DFT results

[r2SCAN] CaCoGe3 in Cmmm: magnetic moment per formula unit = 0.00 μB
[r2SCAN] BaLaFeO4 in I4mm (remark: other calculations of this phase find no net moment): magnetic moment per formula unit = 4.74 μB
[r2SCAN] cubic pyrochlore Y2Ge2O7: magnetic moment per formula unit = 0.00 μB
[r2SCAN] Pd4Si in Cmmm: magnetic moment per formula unit = 0.00 μB
[r2SCAN] Mo2RuAl4B2 in Cmmm: magnetic moment per formula unit = 0.00 μB
[r2SCAN] RaGe in P212121: magnetic moment per formula unit = 0.00 μB
[HSEsol] CsCuMoSe4 in I-4: magnetic moment per formula unit = 0.00 μB
[r2SCAN] CdMnCr4S8 in F-43m: magnetic moment per formula unit = 7.0 μB
[rev-vdW-DF2] Li3Pd2 in R-3m: magnetic moment per formula unit = 0.00 μB
[r2SCAN] RbAgSn in I4/mmm: magnetic moment per formula unit = 0.00 μB
[PBEsol+SOC] RuCo2Ag in P3m1 (remark: another spin order may be lower): magnetic moment per formula unit = 3.03 μB
[optB88-vdW] Zr2CoAs2 in P63/mmc: magnetic moment per formula unit = 0.49 μB
[r2SCAN] LiTi2Ta6Nb10C15S6 in P31m: magnetic moment per formula unit = 0.00 μB
[r²SCAN+U] NiPdO(PO4) in C2/c: magnetic moment per formula unit = 0.00 μB
[r²SCANh] Sr16Y7Bi8SiO48 in P-1: magnetic moment per formula unit = 0.00 μB
[r2SCAN] CaSmGa in Pnma (remark: 4f moments left out): magnetic moment per formula unit = 0.00 μB